Computed values

tetragonal ordered In$_{0.25}$Ga$_{0.75}$N (P-4m2) / GFN1-xTB (tight binding) / unit-cell volume: 110.9 Å³ / number of atoms in the cell: 8 / volume per atom: 13.86 Å³
rhombohedral AgCl$_{6}$V (R-3) / r²SCAN / conventional cell volume (hexagonal axes, 24 atoms): 546.5 Å³ / volume per atom: 22.77 Å³
KAcCl4 (Fd-3m) / PET-MAD-S 1.6 (machine-learned potential) / unit cell volume (Z = 16): 2985 Å³
orthorhombic Ni$_{2}$Ru$_{7}$ (Immm) / PBEsol / unit cell volume (18 atoms): 230.4 Å³
HfZrAu (P4/mmm) / r²SCAN / unit-cell volume: 124.3 Å³ / number of formula units Z: 2 / volume per atom: 20.72 Å³
cubic NiPSr (P2$_{1}$3) / r²SCAN / unit cell volume (12 atoms): 233.8 Å³ / volume per atom: 19.48 Å³
Ge2Si (C2/m) / Tersoff (force field) / volume of the conventional unit cell: 260.5 Å³ / number of atoms in the cell: 12
hexagonal GaHfPt (P-62c) / r²SCAN / volume of the unit cell (Z = 6): 309.6 Å³ / volume per atom: 17.20 Å³
rhombohedral F$_{12}$IK$_{3}$P$_{2}$ (R-3c) / r2SCAN+rVV10 / unit-cell volume (hexagonal axes): 1776 Å³ / number of atoms in the cell: 108
rhombohedral platinum(IV) selenide (R-3m) / rVV10 / unit cell volume (hexagonal axes, Z = 3): 211.2 Å³ / volume per atom: 23.47 Å³
trigonal ordered CdSe$_{0.5}$Te$_{0.5}$ (P3m1) / r2SCAN+rVV10 / cell volume (4 atoms): 125.8 Å³
triclinic CdPb$_{2}$S$_{2}$Se (P1) / HSE06 / unit cell volume: 163.5 Å³ / number of formula units Z: 1 / volume per atom: 27.25 Å³
tetragonal Al$_{2}$Lu$_{5}$NSc (I4mm) / PET-OMAD-S (machine-learned potential) / volume of the conventional unit cell: 382.3 Å³ / number of formula units Z: 2 / volume per atom: 21.24 Å³
tetragonal BeFe$_{4}$P (I422) / PBE / unit-cell volume (12 atoms): 126.1 Å³
triclinic O$_{10}$Sn$_{3}$Zn$_{4}$ (P-1) / r²SCAN / volume of the conventional unit cell: 581.9 Å³ / number of formula units Z: 3
B2 RuTa (Pm-3m) / r²SCAN / unit-cell volume (2 atoms): 31.54 Å³
monoclinic Cu$_{2}$Ga$_{4}$Hf$_{3}$ (Cm) / r²SCAN / unit cell volume: 583.6 Å³ / number of formula units Z: 4
trigonal Hf$_{3}$S$_{5}$Te (P31m) / r2SCAN+D3(BJ) (remark: doubtful) / volume of the conventional unit cell: 218.1 Å³ / number of formula units Z: 1
tetragonal Ba$_{3}$Cu$_{2}$InO$_{5}$ScTe$_{2}$ (I4mm) / HSE06 / volume of the conventional unit cell (28 atoms): 530.0 Å³
Rb2SnGeSbBi (Cm) / PBEsol / unit cell volume (Z = 4): 877.7 Å³
tetragonal BiCa$_{4}$I$_{5}$ (I4/mmm) / PBE+D3(BJ) / volume of the conventional unit cell (20 atoms): 816.6 Å³
orthorhombic Br$_{2}$CsMn$_{2}$Sb (Cmcm) / r²SCAN / cell volume: 837.4 Å³ / number of formula units Z: 4
tetragonal Al$_{4}$Co$_{5}$Pb (P4/mmm) / AM05 / unit-cell volume (10 atoms): 123.1 Å³ / volume per atom: 12.31 Å³
triclinic NOTi$_{10}$ (P-1) / r²SCAN / cell volume V: 179.5 Å³ / number of atoms in the cell: 12